DFT results

At the r²SCAN level, InCuMg4 (C2/c, No. 15) shows a volume per atom of 20.7 Å3/atom.
At the r²SCAN level, Cu4Te5Se (Pmmn, No. 59) shows a K0 of 58 GPa.
At the r2SCAN+rVV10 level, PtPBr2 (Cm, No. 8) shows a layer exfoliation energy of 21.0 meV/Å², an energy of exfoliation of 62 meV per atom, a monolayer density of states at the Fermi level of 0.28 per eV per atom, a vacuum level shift ΔE_vac across the layer of 1.00 eV and a layer thickness between outermost atomic planes of 5.01 angstrom.
At the r2SCAN+rVV10 level, USc2Tl2Te6 (C2/m, No. 12) shows a magnetic moment of 0.00 μ_B/atom.
According to r2SCAN+rVV10, C8H6ClF3N2O4 (P-1, No. 2) has a hole effective mass along [100] of 3.6 m0 and a hole band mass in a direction inclined at 8° to [001] of 14 m0.
At the r²SCAN level, the (010) facet of Al2Mn3B2 (Cmmm, No. 65) (terminated by half a plane of Mn, with Al beneath) shows a m_loc of the uppermost Mn sites of 3.87 μB.
According to r²SCAN, Ti10Ge3Si3 (P-62m, No. 189) has an ε″ (interband, 0.5 eV) of 46, an ε″ (interband, 0.75 eV) of 35, an ε″ (interband, 1 eV) of 29, an ε″ (interband, 1.25 eV) of 28, an ε″ (interband, 1.5 eV) of 30 and an ε″ (interband, 2 eV) of 23.
According to r²SCAN, FePt7Cu4 (C2/m) has a density of states at the Fermi level of 0.53 per eV per atom.